First-principles data

We ran PBEsol+DMFT on Al5 Co1 Ni3 Pt1 (No. 99) (P4mm-ordered, unlike-pair fraction 18%) and found that its electronic heat capacity coefficient γ is 10.50 mJ/(mol K²).

When Ca1 Ir1 La1 Pd1 (No. 216) is calculated with r2SCAN, the energy above hull is 97 meV/atom, the cohesive energy is 4.95 eV/atom, the states at Fermi level is 0.21 per eV per atom, the unenhanced Sommerfeld coefficient is 1.96 mJ/(mol K²), the density is 8.99 g/cm³ and the formation energy with spin-orbit coupling is -0.618 eV/atom.